* ordered CdS0.5Te0.5 in R3m: r2SCAN (remark: without LO-TO splitting) highest optical phonon frequency at Γ 284 cm-1